- chalcopyrite zinc tin diphosphide: HSE06 hybrid DFT total spin moment 0.00 μB per formula unit
- ZnInAlO4 [P2/m]: r2SCAN meta-GGA total spin moment 0.00 μB/formula unit
- Ni4Be3Ge [P4/mmm]: r2SCAN meta-GGA magnetic moment per formula unit 0.23 μB
- gadolinium(II) chloride [R3m]: r²SCAN+rVV10 (remark: the magnetic order is undecided) total spin moment 8.00 μB per formula unit